First-principles data

formula  space group  theory  result
Nb4PdTa4  No. 139  r2SCAN  density of states at the Fermi energy including spin-orbit interaction 0.78 per eV per atom
AuCLa3  No. 11  r2SCAN  density of states at the Fermi energy including spin-orbit interaction 0.86 per eV per atom
AlW3  No. 63  r2SCAN  density of states at the Fermi energy including spin-orbit interaction 0.24 per eV per atom; E_coh with spin-orbit coupling 6.60 eV per atom
CoPdSb2  No. 164  r2SCAN  density of states at the Fermi energy including spin-orbit interaction 0.48 per eV per atom
Mn6PtRu  No. 123  r2SCAN  density of states at the Fermi energy including spin-orbit interaction 0.41 per eV per atom; E_coh with spin-orbit coupling 4.13 eV per atom
F12Pu2Rb5  No. 12  r2SCAN  density of states at the Fermi energy including spin-orbit interaction 0.52 per eV per atom
CTe5Ti4  No. 12  r²SCAN+rVV10  density of states at the Fermi energy including spin-orbit interaction 0.51 per eV per atom
NpS6Tl3V2  No. 12  r2SCAN  density of states at the Fermi energy including spin-orbit interaction 0.36 per eV per atom
FeGa2Ir2MnTi2  No. 115  r2SCAN  density of states at the Fermi energy including spin-orbit interaction 0.43 per eV per atom
AgAu6Y2  No. 12  r2SCAN  density of states at the Fermi energy including spin-orbit interaction 0.45 per eV per atom
PtRuTiZn  No. 216  r2SCAN  density of states at the Fermi energy including spin-orbit interaction 0.09 per eV per atom; E_coh with spin-orbit coupling 5.08 eV per atom
AsCHfTi  No. 164  r2SCAN  density of states at the Fermi energy including spin-orbit interaction 0.60 per eV per atom
CaPt2ScTi  No. 119  r2SCAN  density of states at the Fermi energy including spin-orbit interaction 0.90 per eV per atom; E_coh with spin-orbit coupling 5.16 eV per atom
Ca2Ir4MgSn3  No. 115  r2SCAN  density of states at the Fermi energy including spin-orbit interaction 0.43 per eV per atom
Hf2SnN MAX phase  P63/mmc  r2SCAN  density of states at the Fermi energy including spin-orbit interaction 0.37 per eV per atom
AgCuSnTe3  No. 11  r²SCAN+rVV10  density of states at the Fermi energy including spin-orbit interaction 0.47 per eV per atom